First-principles data

We ran r²SCAN + spin-orbit coupling on hole transport in trigonal InGeO3 in P-31m and found that its Seebeck coefficient at 300 K (doping 1e+18 per cm³) is 572 μV/K, its Seebeck coefficient at 300 K (doping 1e+19 per cm³) is 375 μV/K, its Seebeck coefficient at 300 K (doping 1e+20 per cm³) is 190 μV/K and its Seebeck coefficient at 300 K (doping 1e+21 per cm³) is 71 μV/K.

We ran HSE06 hybrid DFT on trigonal Bi2Ca2Se5 in P-3m1 and found that its net moment is 0.00 μB per atom.

We ran r2SCAN meta-GGA on orthorhombic zinc monoarsenide in Imm2 and found that its unscreened plasma energy of free electrons is 5.60 eV, its least unscreened plasma energy over polarisations is 1.76 eV, its lowest plasmon is 15.07 eV, its sunlight absorbed by an opaque piece is 51 % and its width of hyperbolic range is 2.08 eV.

We ran r2SCAN meta-GGA on tetragonal Ga4Pt3PdLa2 in P-4m2 and found that its resistivity times mean free path along worst axis is 38.5 ×10⁻¹⁶ Ω m².

When tetragonal AlVTa2N2 in P4/nmm is calculated with OFR2, the density of states within about 0.4 eV of the Fermi level is 0.405 states/eV per atom.

When rhombohedral Ga4InP2As3 in R3m (-2.4% (0001) biaxial strain) is calculated with GGA-PBEsol, the lowest optical phonon at the zone centre (negative if imaginary) is 40.24 cm⁻¹.

When titanium on the aluminum site in tetragonal Al2MgSiN4 in I-42m is calculated with DD-RSH-CAM (remark: further charges may be stable), the transition level above valence band (+1/0) is 3.57 eV.

When interstitial Ta in M-YTaO4 in C2/c is calculated with HSE06 hybrid DFT (remark: further charges may be stable), the transition level above valence band (+5/+3) is 3.03 eV, the transition level below conduction band (+5/+3) is 2.68 eV, the transition level above valence band (+3/+1) is 3.66 eV, the transition level below conduction band (+3/+1) is 2.05 eV, the transition level above valence band (+1/0) is 4.45 eV and the transition level below conduction band (+1/0) is 1.27 eV.

We ran r²SCAN+rVV10 on BaCaZnBi2 in Cmc21 and found that its energy above hull is 0.0 meV/atom, its cohesive energy is 3.13 eV/atom, its density is 6.71 g/cm³ and its formation energy with spin-orbit coupling is -0.869 eV/atom.

When beta-mercurous molybdate is calculated with r²SCAN+rVV10, the density is 7.67 g/cm³, the energy above competing phases is 20 meV/atom and the cohesive energy is 4.08 eV/atom.

When monoclinic Al3Ga3Sb2PAs3 in Cm is calculated with HSE06 hybrid DFT, the volume is 24.3 Å³ per atom.

When monoclinic Os2NiLa6Br3 in C2/m is calculated with r²SCAN+rVV10, the mean Bader charge (La) is 1.33 e, the mean Bader charge (Ni) is -1.47 e, the mean Bader charge (Os) is -1.98 e and the mean Bader charge (Br) is -0.84 e.